Computed values

At the r2SCAN+rVV10 level, MnAs2Se4 in C2/m, No. 12 shows a mean Bader basin volume V_Bader of Mn of 12.2 Å3, a mean Bader basin volume V_Bader of As of 19.5 Å3 and a mean Bader basin volume V_Bader of Se of 28.7 Å3. At the DFT (r2SCAN) level, Rb2SeF6 in P-3m1, No. 164 shows a mean Bader basin volume V_Bader of Rb of 24.3 Å3, a mean Bader basin volume V_Bader of Se of 9.5 Å3 and a mean Bader basin volume V_Bader of F of 15.1 Å3. According to DFT (r2SCAN), SrMg4Pd2 in P42/mnm has a mean Bader basin volume V_Bader of Sr of 20.5 Å3, a mean Bader basin volume V_Bader of Mg of 9.1 Å3 and a mean Bader basin volume V_Bader of Pd of 48.1 Å3. At the r2SCAN+U+rVV10 level, Tl3TiCl6 in P2_1/c, No. 14 shows a mean Bader basin volume V_Bader of Tl of 30.5 Å3, a mean Bader basin volume V_Bader of Ti of 9.6 Å3 and a mean Bader basin volume V_Bader of Cl of 30.3 Å3. According to DFT (r2SCAN), Ba2MgPt4Sn3 in P-4m2, No. 115 has a mean Bader basin volume V_Bader of Ba of 25.6 Å3, a mean Bader basin volume V_Bader of Mg of 7.1 Å3, a mean Bader basin volume V_Bader of Pt of 29.3 Å3 and a mean Bader basin volume V_Bader of Sn of 21.5 Å3. At the DFT (r2SCAN) level, Y3SbO3 in C2/m shows a mean Bader basin volume V_Bader of Y of 14.1 Å3, a mean Bader basin volume V_Bader of Sb of 40.5 Å3 and a mean Bader basin volume V_Bader of O of 15.6 Å3. According to DFT (r2SCAN), Mg3Ni7As4 in C2/m, No. 12 has a mean Bader basin volume V_Bader of Mg of 5.6 Å3, a mean Bader basin volume V_Bader of Ni of 13.6 Å3 and a mean Bader basin volume V_Bader of As of 20.0 Å3. At the r2SCAN+rVV10 level, K2ScPaTe4 in P2/m, No. 10 shows a mean Bader basin volume V_Bader of K of 22.1 Å3, a mean Bader basin volume V_Bader of Sc of 12.6 Å3, a mean Bader basin volume V_Bader of Pa of 24.2 Å3 and a mean Bader basin volume V_Bader of Te of 47.3 Å3. At the DFT (r2SCAN) level, Y16Se16F15 in Pm, No. 6 shows a mean Bader basin volume V_Bader of Y of 14.6 Å3, a mean Bader basin volume V_Bader of Se of 36.8 Å3 and a mean Bader basin volume V_Bader of F of 13.8 Å3. At the DFT (r2SCAN) level, half-Heusler VRuSb shows a mean Bader basin volume V_Bader of V of 11.6 Å3, a mean Bader basin volume V_Bader of Ru of 20.3 Å3 and a mean Bader basin volume V_Bader of Sb of 22.3 Å3. According to DFT (r2SCAN), Rh4Ir5 in Immm has a mean Bader basin volume V_Bader of Rh of 13.4 Å3 and a mean Bader basin volume V_Bader of Ir of 14.5 Å3. According to DFT (r2SCAN), Mg3In2 in R-3m, No. 166 has a mean Bader basin volume V_Bader of Mg of 13.9 Å3 and a mean Bader basin volume V_Bader of In of 37.4 Å3. According to DFT (r2SCAN), L21 TmPd2In has a mean Bader basin volume V_Bader of Tm of 14.2 Å3, a mean Bader basin volume V_Bader of Pd of 20.9 Å3 and a mean Bader basin volume V_Bader of In of 18.6 Å3. At the r2SCAN+U level, rubinite (Ca3Ti2Si3O12) shows a mean Bader basin volume V_Bader of Ca of 11.3 Å3, a mean Bader basin volume V_Bader of Ti of 8.1 Å3, a mean Bader basin volume V_Bader of Si of 2.9 Å3 and a mean Bader basin volume V_Bader of O of 13.9 Å3. According to r2SCAN+rVV10, C23H22O5 in P1 has a mean Bader basin volume V_Bader of C of 9.0 Å3, a mean Bader basin volume V_Bader of H of 6.5 Å3 and a mean Bader basin volume V_Bader of O of 15.7 Å3. At the DFT (r2SCAN) level, Nb3RuB7 in Cmcm, No. 63 shows a mean Bader basin volume V_Bader of Nb of 12.1 Å3, a mean Bader basin volume V_Bader of Ru of 12.3 Å3 and a mean Bader basin volume V_Bader of B of 8.0 Å3. At the r2SCAN+rVV10 level, FrCu2ICl2 in P2_1/m, No. 11 shows a mean Bader basin volume V_Bader of Fr of 41.1 Å3, a mean Bader basin volume V_Bader of Cu of 13.6 Å3, a mean Bader basin volume V_Bader of I of 40.7 Å3 and a mean Bader basin volume V_Bader of Cl of 30.1 Å3. According to r2SCAN+U, ZnVO3 in Pnma has a mean Bader basin volume V_Bader of Zn of 8.9 Å3, a mean Bader basin volume V_Bader of V of 6.8 Å3 and a mean Bader basin volume V_Bader of O of 10.8 Å3. At the r2SCAN+rVV10 level, Ba2NiAs3 in Fmmm, No. 69 shows a mean Bader basin volume V_Bader of Ba of 27.0 Å3, a mean Bader basin volume V_Bader of Ni of 18.2 Å3 and a mean Bader basin volume V_Bader of As of 28.6 Å3. At the r2SCAN+rVV10 level, C16H17BrN2O4 in P-1, No. 2 shows a mean Bader basin volume V_Bader of C of 8.7 Å3, a mean Bader basin volume V_Bader of H of 6.4 Å3, a mean Bader basin volume V_Bader of O of 14.7 Å3, a mean Bader basin volume V_Bader of N of 13.3 Å3 and a mean Bader basin volume V_Bader of Br of 37.9 Å3. According to r2SCAN+U, Rb3Ce(PO4)2 in P-3m1, No. 164 has a mean Bader basin volume V_Bader of Rb of 25.8 Å3, a mean Bader basin volume V_Bader of Ce of 18.0 Å3, a mean Bader basin volume V_Bader of P of 2.8 Å3 and a mean Bader basin volume V_Bader of O of 17.4 Å3. At the r2SCAN+rVV10 level, K2PtTe2 in Immm, No. 71 shows a mean Bader basin volume V_Bader of K of 23.3 Å3, a mean Bader basin volume V_Bader of Pt of 28.9 Å3 and a mean Bader basin volume V_Bader of Te of 46.0 Å3. According to DFT (r2SCAN), Sc5NS4 in I4/mmm has a mean Bader basin volume V_Bader of Sc of 10.5 Å3, a mean Bader basin volume V_Bader of N of 17.4 Å3 and a mean Bader basin volume V_Bader of S of 24.1 Å3. At the DFT (r2SCAN) level, SrAuScS3 in P2_1/m, No. 11 shows a mean Bader basin volume V_Bader of Sr of 18.5 Å3, a mean Bader basin volume V_Bader of Au of 20.9 Å3, a mean Bader basin volume V_Bader of Sc of 10.2 Å3 and a mean Bader basin volume V_Bader of S of 27.3 Å3.